Calculated properties

With DFT (PBEsol), we obtain for C49 Si<sub>2</sub>Zr (+3% [100] uniaxial strain) a mean density of states in a window of roughly ±0.2 eV centred on E<sub>F</sub> of 0.262 states/eV per atom, a strain-induced change in total energy of 8.944 meV atom⁻¹ and a uniaxial stress (+ tensile, − compressive) of 5.779 GPa.
Calculations on rutile F<sub>2</sub>Ni [P4<sub>2</sub>/mnm] with HSE06+D3 (remark: D3 may have made this false) yield a calculated energy band gap of 5.98 eV. In the lab, it shows a band gap of 9.0 eV.
Calculations on the (001) surface plane of popovite (As<sub>2</sub>Cu<sub>5</sub>O<sub>10</sub>) (top layer Cu, then O, from the bulk band edges) with HSE06 hybrid DFT yield a surface ionization potential (IP) of 7.37 eV.
Calculations on 2H-S<sub>2</sub>V [P6<sub>3</sub>/mmc] with r2SCAN+rVV10 yield a mean atomic volume of 17.7 Å³/atom.
Calculations on NiScZn<sub>4</sub> [P-6m2] (in the unit cell of YNiZn<sub>4</sub>) with DFT (PBEsol) yield a bulk resistivity at room temperature of 47.4 micro-ohm cm.
Calculations on the Mg<sub>In</sub> defect in CuInSe<sub>4</sub>Zn<sub>2</sub> [I-42m] (under the most favorable growth conditions for the defect) with r2SCAN with HSE06 band edges (remark: further charges may be stable) yield an E<sub>form</sub> (E<sub>F</sub> at midgap) of 0.26 eV.
Calculations on BNNiPa [P4/nmm] with r2SCAN meta-GGA yield an ε<sub>2</sub>^inter(0.5 eV) of 37, an ε<sub>2</sub>^inter(0.75 eV) of 42, an ε<sub>2</sub>^inter(1 eV) of 29, an ε<sub>2</sub>^inter(1.25 eV) of 28, an ε<sub>2</sub>^inter(1.5 eV) of 27 and an ε<sub>2</sub>^inter(2 eV) of 17.
With r2SCAN meta-GGA, we obtain for KLiSe [P4/nmm] a ratio of bulk to shear moduli (K/G) of 1.61, a longitudinal wave velocity of 4.13 km s⁻¹, a transverse elastic wave velocity v<sub>t</sub> of 2.41 km s⁻¹, a Debye-averaged speed of sound of 2.67 km s⁻¹, a Debye temperature T<sub>D</sub> of 274 K and a minimum lattice contribution to the thermal conductivity of 0.59 W/m-K.
With HSE06 hybrid DFT, we obtain for C on O's site next to P on Si's site in alpha-quartz SiO2 [P3221] (remark: C_O–P_Si(-1) is lower with its parts further apart) a (0/−1) charge transition level above the VBM of 5.06 eV.
Calculations on AgAuBr<sub>4</sub>F<sub>24</sub>Nb<sub>4</sub>(101) [P-1] with r2SCAN+rVV10 yield an E<sub>surf</sub> of 0.17 J m-2.
With r2SCAN+D3(BJ), we obtain for ordered Mg<sub>0.75</sub>Cd<sub>0.25</sub>O [Pmmm] (+1.5% [100] uniaxial strain) a calculated energy band gap of 2.56 eV.
Calculations on CoNi7 [Fm-3m] with r2SCAN meta-GGA yield an unscreened Drude ħω_p of 6.76 eV, a quasi-static Q<sub>LSPR</sub> (−ε<sub>1</sub>/ε<sub>2</sub>) at 633 nm of 0.55, an absorptance averaged over the solar spectrum in the opaque limit of 28 %, a luminous transmittance of a 10 nm thick film of 18 % and an average imaginary part of the interband relative permittivity (800–2500 nm) of 34.
With r2SCAN + SOC, we obtain for AsAuBa<sub>2</sub> [R3m] a SOC-induced valence-band spin splitting of 32 meV, a VB spin-splitting coefficient α of 0.28 eV Å, a conduction-band spin splitting Δ<sub>c</sub> of 31 meV and a linear spin-splitting coefficient of the conduction band of 0.49 eV Å.
With r2SCAN meta-GGA, we obtain for MgPd<sub>14</sub>Ti [P4/mmm] a Ti 3d partial density of states at the Fermi level per eV per Ti atom of 0.39 and a Pd 4d partial density of states at the Fermi level per eV per Pd atom of 0.91.
Calculations on C<sub>2</sub>Hf<sub>3</sub>N [Immm] with r2SCAN meta-GGA yield a ρ<sub>calc</sub> of 13.02 g/cm^3, a signed distance to the hull of all other phases (positive above) of -8 meV atom⁻¹, an E<sub>coh</sub> of 8.00 eV/atom and an electronic density of states at the Fermi level N(E<sub>F</sub>) of 0.17 per eV per atom.
Calculations on BiLaSr [I4/mmm] with Meep, on r2SCAN yield an image contrast of the mask's dense lines of 93.7 % and a mask-induced best-focus difference between two pitches of 13.1 nm.